We ran r2SCAN+D3(BJ) on WTaS4 (P-6m2) and found that its unit-cell volume is 112.1 Å³ and its number of formula units Z is 1.
When Mg2C3 (C2/m) is calculated with r²SCAN, the unit cell volume is 107.9 Å³ and the number of atoms in the cell is 10.
We ran MS2 on rock-salt InTe and found that its volume of the unit cell is 233.4 Å³, its number of atoms in the cell is 8 and its volume per atom is 29.18 Å³.
When Bi3PbTl4 (I4/mmm) is calculated with r²SCAN, the cell volume V (16 atoms) is 504.8 Å³.
When Ni6Sr2B (Fm-3m) is calculated with r²SCAN, the cell volume V (36 atoms) is 500.0 Å³.
We ran HSE06 on Ti6C3O2 (C2/m) and found that its unit cell volume (Z = 2) is 233.3 Å³.
When HfSi53 (F-43m) is calculated with HSE06, the unit cell volume is 4411 Å³, the number of formula units Z is 4 and the volume per atom is 20.42 Å³.
We ran r²SCAN on Cr4SiS8 (F-43m) and found that its volume of the conventional unit cell is 959.4 Å³, its number of atoms in the cell is 52 and its volume per atom is 18.45 Å³.